Computed values

compound & symmetry & system & method & result \\
\hline
FrAuGa & Cmce, #64 & - & r2SCAN & energy of formation -0.32 eV per atom \\
ZrH₂Cl₆ & C2/c, #15 & - & r2SCAN+rVV10 & quadrupole coupling size (H) 0.160 MHz; highest NQR line (H) 0.121 MHz \\
BaYSi₄N₇ & P6₃mc, #186 & - & r2SCAN & largest shear thickness coupling k2 0.2 %; largest clamped film e31f 0.26 C/m²; largest harvesting figure 0.62 GPa \\
RbOH·H₂O & Cmc2₁, #36 & electrons as charge carriers & HSE06+SOC & Seebeck coefficient at 600 K (doping 1e+18 per cm³) -480 μV/K; Seebeck coefficient at 600 K (doping 1e+19 per cm³) -285 μV/K; Seebeck coefficient at 600 K (doping 1e+20 per cm³) -114 μV/K \\